DFT results

U2N2Te [No. 139] was studied in hybrid DFT (HSE06), where its total magnetic moment per atom equals 0.80 μB per atom.
CuSrSeF [No. 129] was studied in DFT (r2SCAN), where its total magnetic moment per atom equals 0.00 μB per atom.
TlUF6 [R-3] was studied in hybrid DFT (HSE06), where its total magnetic moment per atom equals 0.12 μB per atom.
Within vdW-DF-cx, CsMgP [P4/nmm] is found to have a total magnetic moment per atom of 0.00 μB per atom.
barium hafnium titanium oxide (Ba4HfTi3O12) [No. 107] was studied in hybrid DFT (HSE06), where its total magnetic moment per atom equals 0.00 μB per atom.
ZrMn4Ga4Al4 [I4/mmm] was studied in DFT (r2SCAN), where its total magnetic moment per atom equals 0.80 μB per atom.
Ni11OsP4 [P1] was studied in DFT (r2SCAN), where its total magnetic moment per atom equals 0.00 μB per atom.
Within TASK, D019 GaFe3 (-2% uniaxial deformation along [0001]) is found to have a total magnetic moment per atom of 1.89 μB per atom.
silver copper rhodium oxide (Ag3CuRh2O6) [No. 12] was studied in r2SCAN+U, where its total magnetic moment per atom equals 0.17 μB per atom.
gadolinium cobalt silicide (GdCo2Si2) [No. 123] (at the lattice parameters of GdIr2Si2) was studied in PBEsol+U, where its total magnetic moment per atom equals 0.12 μB per atom.
Within DFT (r2SCAN), potassium sodium plutonium oxide (K3Na2PuO6) [No. 12] is found to have a total magnetic moment per atom of 0.08 μB per atom.
lanthanum platinum phosphide (LaPtP) [No. 194] was studied in DFT (r2SCAN), where its total magnetic moment per atom equals 0.00 μB per atom.
Within DFT (r2SCAN), Ir2In3 [P-3m1] is found to have a total magnetic moment per atom of 0.00 μB per atom.
Within r2SCAN+U, manganese(IV) oxide [No. 60] is found to have a total magnetic moment per atom of 0.00 μB per atom.
Ti2PoO6 [No. 5] was studied in hybrid DFT (HSE06), where its total magnetic moment per atom equals 0.00 μB per atom.
Within DFT (r2SCAN), LaCu3 intermetallic [No. 63] is found to have a total magnetic moment per atom of 0.00 μB per atom.
YLa2B3N6 [No. 2] was studied in r2SCAN+rVV10, where its total magnetic moment per atom equals 0.00 μB per atom.
Within DFT (r2SCAN), calcium hafnium oxide [No. 161] is found to have a total magnetic moment per atom of 0.00 μB per atom.
Cr2P5O16 [No. 13] was studied in DFT (r2SCAN), where its total magnetic moment per atom equals 0.22 μB per atom.
Within DFT (r2SCAN), melilite-type Be2Y2SiO7 is found to have a total magnetic moment per atom of 0.00 μB per atom.
Within r2SCAN+U, CuMgGe2O6 [C2/c] is found to have a total magnetic moment per atom of 0.00 μB per atom.
silver chromium niobium sulfide (Ag2Cr3NbS8) [No. 10] was studied in DFT (r2SCAN), where its total magnetic moment per atom equals 0.00 μB per atom.
AgCuBr2 [P-4m2] was studied in DFT (r2SCAN), where its total magnetic moment per atom equals 0.00 μB per atom.
Within DFT (r2SCAN), TaCrRh6 intermetallic [No. 123] is found to have a total magnetic moment per atom of 0.00 μB per atom.
Cs2AmS3 [C2/m] was studied in r2SCAN+rVV10, where its total magnetic moment per atom equals 0.00 μB per atom.
TiNi2Ru intermetallic [No. 123] was studied in DFT (r2SCAN), where its total magnetic moment per atom equals 0.31 μB per atom.
VFeIrGa intermetallic [No. 216] was studied in DFT (r2SCAN), where its total magnetic moment per atom equals 0.00 μB per atom.
Within r2SCAN+rVV10, Mo2TaTe4Se2 [No. 160] is found to have a total magnetic moment per atom of 0.00 μB per atom.
Within DFT (r2SCAN), Cr5Rh6Al intermetallic [No. 71] is found to have a total magnetic moment per atom of 0.00 μB per atom.
Within r2SCAN+rVV10, NbSeF2 [Cmmm] is found to have a total magnetic moment per atom of 0.00 μB per atom.
Within r2SCAN-L, V2Hf2CN3 [No. 123] (remark: doubtful) is found to have a total magnetic moment per atom of 0.38 μB per atom.
Within DFT (PBEsol), Co4CuIn [F-43m] (spins parallel) is found to have a total magnetic moment per atom of 1.01 μB per atom.